{"formula": "rhombohedral Zr2ZnN", "sg": "R-3m", "xc": "r2SCAN", "wavelength of the reflectance dip [nm]": 700, "reflectance R(λ_dip) [%]": 55}
{"formula": "triclinic C24H20BrNO3", "sg": "P1", "xc": "r2SCAN+rVV10", "mh* at 8° from [101] [m_e]": 20, "mh* at 21° from [1−10] [m_e]": 40}